DFT results

* InBr3 (indium tribromide) (C2/m, No. 12): PBE unit cell volume 604.3 Å³, number of formula units Z 4, volume per atom 37.77 Å³
* TaV3Zn2C2 (tantalum vanadium zinc carbide) (P3m1, No. 156): HSE06 unit cell volume (Z = 1) 99.85 Å³
* Mg3MoN3 (magnesium molybdenum nitride) (Cmcm, No. 63): PBEsol unit cell volume (Z = 4) 321.3 Å³
* Al (aluminium): PBEsol, at 300 K with vibrations, on the crystal relaxed again in that unit cell volume 66.12 Å³, number of atoms in the cell 4, volume per atom 16.53 Å³
* Mg2ZrSnO6 (magnesium zirconium tin oxide) (Fm-3m, No. 225): rigid-ion Morse (force field) unit cell volume (Z = 4) 534.0 Å³
* CuMg2InW4O16 (P2/c, No. 13): HSE06 unit cell volume (Z = 2) 544.3 Å³
* Sr2Ni10H (Cmmm): r2SCAN unit cell volume (Z = 2) 344.8 Å³
* Ti2Si3C3Sn2 (R3m, No. 160): LDA unit cell volume (hexagonal axes) 450.7 Å³, number of formula units Z 3, volume per atom 15.02 Å³
* Tl2SnS3 (C2/m): r2SCAN unit cell volume (24 atoms) 678.5 Å³
* CoSb(PO4)2 (P-1): r2SCAN+U unit cell volume 598.1 Å³, number of formula units Z 4, volume per atom 12.46 Å³
* Mg4Pt3AuSb4 (magnesium platinum gold antimonide) (P-43m, No. 215): PET-OMAD-S (machine-learned potential) unit cell volume 251.9 Å³, number of atoms in the cell 12, volume per atom 20.99 Å³
* W2MoSi6 (C222): PBE unit cell volume 244.7 Å³, number of formula units Z 2, volume per atom 13.59 Å³